Calculated properties

We ran r²SCAN on an intermetallic Ti4MoNi3(301) slab (space group P4/mmm, tetragonal) (non-spin-polarized) and found that its surface energy is 2.26 J/m2.
When an intermetallic Ti2NbSn(001) slab (space group Cmcm, orthorhombic) is calculated with r²SCAN, the surface energy is 1.86 J/m2.